Simulation summary

formula	space group	functional	remark	result
Pb₄Ru₄O₁₃	F4̄3m, no. 216	DFT (r2SCAN)	-	unit cell volume 1089 Å³; number of atoms in the cell 84
NiTeI₂	P2₁/m, no. 11	r2SCAN+U+rVV10	-	unit cell volume 263.4 Å³; number of formula units Z 2; volume per atom 32.92 Å³
Pd₆BiSb₂	P6̄2m, no. 189	DFT (r2SCAN)	-	unit-cell volume 160.7 Å³; number of atoms in the cell 9
CuCd₂GaSe₄	I4̄2m, no. 121	DFT (r2SCAN)	-	unit-cell volume (16 atoms) 402.6 Å³; volume per atom 25.16 Å³
MnFe₂B₄	Immm, no. 71	DFT (LDA)	doubtful	unit cell volume (Z = 2) 102.0 Å³; volume per atom 7.283 Å³
K₅NaO₂Po	P4/mmm, no. 123	r2SCAN+D3(BJ)-ATM	-	conventional cell volume (Z = 1) 282.7 Å³
Sr₃Al	P4/mmm, no. 123	TM	-	unit cell volume (Z = 1) 163.9 Å³; volume per atom 40.98 Å³
FePtO₃	Cmmm, no. 65	DFT (r2SCAN)	-	unit cell volume (20 atoms) 217.7 Å³
Lu₂ZnC	P6₃/mmc, no. 194	DFT (PBEsol)	-	unit cell volume 148.7 Å³; number of formula units Z 2
TiAgZn₆	Amm2, no. 38	DFT (r2SCAN)	-	unit-cell volume 237.8 Å³; number of formula units Z 2; volume per atom 14.86 Å³
Sr15CaIn16O40	P1	r2SCANh	-	volume of the unit cell 1109 Å³; number of formula units Z 1
Cr₆N	P3̄1m, no. 162	r2SCAN+rVV10	-	unit cell volume 74.30 Å³; number of formula units Z 1; volume per atom 10.61 Å³
In₃GaN₃Sb	Pm, no. 6	DFT (PBEsol)	-	volume of the unit cell (8 atoms) 151.3 Å³
LaAgN	P4/nmm, no. 129	DFT (r2SCAN)	-	unit cell volume (Z = 2) 111.9 Å³
TiWRuAl	F-43m	DFT (LDA)	-	cell volume V 226.4 Å³; number of atoms in the cell 16
Nb4SnB2P	P-6m2	DFT (r2SCAN)	-	unit cell volume 122.5 Å³; number of formula units Z 1
LiY₂AlB₈	Amm2, no. 38	DFT (r2SCAN)	-	volume of the conventional unit cell (24 atoms) 242.6 Å³
half-Heusler DyNiSb	-	DFT (r2SCAN)	-	volume of the unit cell 251.0 Å³; number of formula units Z 4
YFeSn₂	P1̄, no. 2	DFT (r2SCAN)	-	conventional cell volume (Z = 2) 187.1 Å³
gillespite I (BaFeSi₄O₁₀)	-	BEEF-vdW	-	unit cell volume (64 atoms) 953.0 Å³
SrNi₂As₂	P3̄m1, no. 164	r2SCAN+SOC	-	unit cell volume (5 atoms) 96.12 Å³
Ca₇LaCo₈N₈	I4̄m2, no. 119	DFT (r2SCAN)	-	unit cell volume 726.7 Å³; number of atoms in the cell 48
HfZr3C4	Pm-3m	PET-OMat-S (machine-learned potential)	-	cell volume (8 atoms) 103.4 Å³
Sn₂Pt₂S₇Te	Cm, no. 8	DFT (PBEsol)	-	cell volume (24 atoms) 547.7 Å³; volume per atom 22.82 Å³